LiNi₄Zn₈ in No. 139 was studied in DFT (r2SCAN), where its bulk modulus equals 106 GPa.
NiAlSi in No. 166 was studied in DFT (r2SCAN), where its average volume per atom equals 14 Å3/atom.
CaZnSb₂ in No. 139 was studied in r2SCAN+rVV10, where its spectral reflectance R(λ) at 450 nm equals 48 %, its spectral reflectance R(λ) at 550 nm equals 36 %, its spectral reflectance R(λ) at 633 nm equals 30 % and its spectral reflectance R(λ) at 650 nm equals 28 %.
Within r2SCAN + SOC, free carriers (electrons) in Ta₂O₅ in No. 55 is found to have a Seebeck coefficient at 900 K and a carrier concentration of 1e+18 cm⁻³ of -685 μV K⁻¹, a Seebeck coefficient at 900 K and a carrier concentration of 1e+19 cm⁻³ of -488 μV K⁻¹, a Seebeck coefficient at 900 K and a carrier concentration of 1e+20 cm⁻³ of -295 μV K⁻¹ and a Seebeck coefficient at 900 K and a carrier concentration of 1e+21 cm⁻³ of -129 μV K⁻¹.
Within HSEsol, AuCu I is found to have a lowest zone-center optical phonon frequency (negative if imaginary) of 144.7 cm-1.
Within r2SCAN + SOC, SrO₂ in No. 15 is found to have a r2SCAN Eg w/ SOC of 3.59 eV.
Within DFT (r2SCAN), Ca₅P₈ in No. 12 (at a temperature of 600 K) is found to have a lattice contribution to the thermal conductivity of 2.6 W/m·K, a monoisotopic lattice thermal conductivity of 2.6 W/m·K, a lattice thermal conductivity of a polycrystal with 100 nm grains of 2.1 W/m·K, a lattice contribution to the thermal diffusivity of 1.4 mm²/s, a constant-volume heat capacity of 1.78 MJ/(m³ K) and a heat-capacity-weighted anharmonic phonon linewidth as a percentage of frequency of 2.8.
Within r2SCAN with HSE06 band edges, the O self-interstitial (Oᵢ) in Bi₂Ti₂O₇ in No. 12 (remark: further charges may be stable) is found to have an unpaired-spin count for q = 0 of 0.00, an unpaired-spin count for q = -1 of 1 and an unpaired-spin count for q = -2 of 0.00.
amorphous Hf47Zr40Al13 oxynitride with 28% N was studied in r2SCAN with HSE06's shift (remark: a learned potential made the glass), where its calculated optical band gap (Tauc) equals 3.652 eV and its real part of the refractive index at 633 nm equals 2.298.
SnSe in Cmcm was studied in r2SCAN+rVV10, where its distance to the convex hull equals 128 meV/atom, its crystal binding energy relative to isolated atoms equals 3.43 eV/atom, its density equals 4.91 g cm⁻³ and its energy of formation including the spin-orbit interaction equals -0.341 eV/atom. Experiment gives SnSe (Pnma) a cohesive energy of 3.21 eV per atom (heats of formation) and a formation enthalpy of -91 kJ/mol. Experiment gives SnSe (orthorhombic, Pnma) a density of 6.179 g/cm³ (300 K).
Hole-type charge carriers in Ba₂MgB₆O₁₂ in No. 148 was studied in HSE06 + SOC, where its Seebeck coefficient at 600 K and a carrier concentration of 1e+18 cm⁻³ equals 770 μV K⁻¹, its Seebeck coefficient at 600 K and a carrier concentration of 1e+19 cm⁻³ equals 572 μV K⁻¹, its Seebeck coefficient at 600 K and a carrier concentration of 1e+20 cm⁻³ equals 373 μV K⁻¹ and its Seebeck coefficient at 600 K and a carrier concentration of 1e+21 cm⁻³ equals 171 μV K⁻¹.
Within AFQMC on cohesion (against r2SCAN), PbSb₂O₆ in No. 162 is found to have an AFQMC correction to the cohesive energy of 0.03 eV/atom.
Within hybrid DFT (HSE06), a Sr₅Ga₆O₁₄(010) slab in No. 14 (half a plane of Sr₂Ga₂O₄ termination above O, from the bulk band edges) is found to have a VBM depth below vacuum of 6.6 eV.
NaRuF₅ in No. 15 was studied in DFT (r2SCAN), where its average Na Bader charge equals 0.92 e, its average Ru Bader charge equals 2.22 e and its average F Bader charge equals -0.63 e.
Within r2SCAN+rVV10, Y6As5 in C2/m is found to have a CIELAB lightness of 67, a CIELAB a* of -3, a color parameter b* of 3 and a chroma C* of 4.
a Ni₃FeSe₄(210) slab in No. 215 was studied in DFT (r2SCAN), where its surface energy per unit area equals 0.6 J m-2.